First-principles data

r2SCAN predicts that Ba₃Co(CN)₃(10-10) surface in #176 (top layer N, then Ba) has a surface energy of 0.51 J/m2.
r²SCAN+rVV10 gives Mg₂TeSe(10-11) surface in #194 (remark: may be polar) a surface energy of 0.81 J/m2.
r²SCAN+rVV10 predicts that BaIrSi(001) surface in #129 (top layer Ba, then Si) has a surface energy of 0.32 J/m2.
r²SCAN+rVV10 predicts that BaSrMgP₂(021) surface in #36 (remark: may be polar) has a surface energy of 0.86 J/m2.